Compound	Symmetry	Method	Result
NbCu2	Immm	r²SCAN	volume of the unit cell 82.26 Å³; number of atoms in the cell 6
CsLi2AsS4	I-42m	r²SCAN+rVV10	volume of the unit cell 396.6 Å³; number of formula units Z 2
wurtzite-stannite ZnAg2SiS4	-	r²SCAN+D3(BJ)	volume of the unit cell (Z = 2) 326.2 Å³
Sc2TiIn	P4/mmm	LDA	volume of the unit cell (Z = 1) 80.05 Å³; volume per atom 20.01 Å³
Ba2Ni2O5	Amm2	r²SCAN+U	volume of the unit cell (Z = 2) 265.0 Å³
Co5Pd2	C2/m	EAM (force field)	volume of the unit cell (Z = 2) 173.6 Å³
olivine lithium iron arsenate	-	r²SCAN+U	volume of the unit cell 313.9 Å³; number of atoms in the cell 28; volume per atom 11.21 Å³
Au2Ge3	P63/mmc	HSE06	volume of the unit cell (Z = 2) 200.3 Å³; volume per atom 20.03 Å³
Ca3AtI5	R3	rVV10	volume of the unit cell (hexagonal axes) 1095 Å³; number of formula units Z 3
VTaCN	P31m	LAK	volume of the unit cell (12 atoms) 131.7 Å³; volume per atom 10.98 Å³
MgZn5SSe5	Cm	SevenNet-0 (machine-learned potential)	volume of the unit cell 544.1 Å³; number of atoms in the cell 24; volume per atom 22.67 Å³
La5Ir2Ag	I4/mcm	r²SCAN	volume of the unit cell 925.8 Å³; number of atoms in the cell 32; volume per atom 28.93 Å³